When Ag4CuF6 (P4/mnc) is calculated with r2SCAN+U, the total spin moment per formula unit is 1.00 μB.
We ran r2SCAN meta-GGA on UBC (uranium boron carbide) (P2₁2₁2₁, No. 19) and found that its total spin moment per formula unit is 0.00 μB.
When TiCrSb2 (P-3m1) is calculated with r2SCAN meta-GGA (remark: doubtful; another spin order may be lower), the total spin moment per formula unit is 1.86 μB.
When InAl₂Sb₃ (P6₃mc, No. 186) is calculated with r2SCAN+rVV10, the total spin moment per formula unit is 0.00 μB.
We ran r2SCAN meta-GGA on Li3Y2Fe5Te10 (C2/m) (remark: the magnetic order is undecided) and found that its total spin moment per formula unit is 0.00 μB.
When SiAsH (I4̄, No. 82) is calculated with r2SCAN+rVV10, the total spin moment per formula unit is 0.00 μB.
We ran GGA-PBE on TaOs (P4/mmm, No. 123) and found that its total spin moment per formula unit is 0.00 μB.
When Ti4Pt4AlGe3 (P-43m) is calculated with r2SCAN meta-GGA, the total spin moment per formula unit is 0.80 μB.
We ran r2SCAN meta-GGA on Hf₃WN₆ (Pna2₁, No. 33) and found that its total spin moment per formula unit is 0.00 μB.
When SrPu(PO₄)₂ (C2/m, No. 12) is calculated with r2SCAN meta-GGA, the total spin moment per formula unit is 4.00 μB.
When TiFe₂Ga (Fm3̄m, No. 225) is calculated with GGA-PBEsol, the total spin moment per formula unit is 0.87 μB.
When Pt₄Si (Cmmm, No. 65) is calculated with r2SCAN meta-GGA, the total spin moment per formula unit is 0.00 μB.